DFT results

- Ag₃In₂SbSe₆ (space group P-3m1, #164): r²SCAN resistivity times mean free path along worst axis 361 ×10⁻¹⁶ Ω m²